DFT results

| Formula | Space group | System | Method | Result |
|---|---|---|---|---|
| ordered Hg0.5Cd0.5Te | P-4m2 | - | r2SCAN+rVV10 | elastic constant (C11) 65.3 GPa; elastic constant (C12) 25.9 GPa; elastic constant (C13) 37.8 GPa; elastic constant (C33) 53.0 GPa; elastic constant (C44) 19.6 GPa; elastic constant (C66) 7.7 GPa |
| orthorhombic BiCrO3(001) surface | - | top layer 2 O, then O, from the bulk band edges | HSE06 | surface electron affinity 1.84 eV |
| TiW3CN3 | Amm2 | - | PBEsol | computed band gap 0.00 eV |
| Ta2FeCo3 | R-3m | - | r2SCAN | mean Bader basin volume (Ta) 14.9 Å³; mean Bader basin volume (Fe) 11.7 Å³; mean Bader basin volume (Co) 12.3 Å³ |